r²SCAN with HSE06 band edges gives B on Ga's site in beta-Ga2O3 (C2/m) (site 4i at 0.09 0 0.29, in the growth that favours it most) a formation energy with Fermi level in mid gap of 1.03 eV.
r²SCAN with HSE06 band edges gives F at the O position in NZP-type BaZr4P6O24 (site 18f at 0.07 0.22 0.7, in the growth that favours it most) a formation energy with Fermi level in mid gap of 0.39 eV.
r²SCAN with HSE06 band edges predicts that Mg on In's site in In2S3 (I41/amd) (site 8e at 0 0.25 0.2, in the growth that favours it most) has a formation energy with Fermi level in mid gap of 0.62 eV.
r²SCAN with HSE06 band edges predicts that F on the O site in LuSeO3F (P21/m) (site 2e at 0.08 0.25 0.47, in the growth that favours it most) has a formation energy with Fermi level in mid gap of 1.42 eV.
r²SCAN+rVV10 with HSE06 band edges predicts that C at the As position in Ba3As14 (P21/c) (site 4e at 0.29 0.5 0.19, in the growth that favours it most) (remark: further charges may be stable) has a formation energy with Fermi level in mid gap of 2.70 eV.
r²SCAN with HSE06 band edges predicts that a Zn vacancy in columbite-type zinc metavanadate (in the growth that favours it most) (remark: further charges may be stable) has a formation energy with Fermi level in mid gap of 2.19 eV.
r²SCAN with HSE06 band edges gives Mo on Bi's site in Cs5BiMo4O16 (C2/c) (in the growth that favours it most) a formation energy with Fermi level in mid gap of 0.55 eV.
r²SCAN with HSE06 band edges gives interstitial Sr in Sr6ZrO8 (Fm-3m) (in the growth that favours it most) a formation energy with Fermi level in mid gap of -2.33 eV.
r²SCAN with HSE06 band edges gives F at the O position in dicalcium hexaborate (P21/c) (site 4e at 0.07 0.2 0.15, in the growth that favours it most) a formation energy with Fermi level in mid gap of 0.94 eV.
r²SCAN with HSE06 band edges predicts that the In self-interstitial in delafossite silver indium oxide (in equilibrium with the phases into which the crystal would decompose) (remark: further charges may be stable) has a formation energy with Fermi level in mid gap of 3.58 eV.
r²SCAN with HSE06 band edges gives K at the Ba position in Ruddlesden–Popper Zr2Ba3O7 (site 4e at 0 0 0.19, in the growth that favours it most) a formation energy with Fermi level in mid gap of -0.48 eV.
r²SCAN+rVV10 with HSE06 band edges predicts that C at the As position in Sr3As4 (Fdd2) (site 16b at 0.09 0.5 0.0, in the growth that favours it most) has a formation energy with Fermi level in mid gap of 3.34 eV.